DFT results

Compound; Symmetry; Theory; Unit cell volume (8 atoms) [Å³]; Volume per atom [Å³]
NbMoAs2; Pc; optPBE-vdW; 138.4; 17.30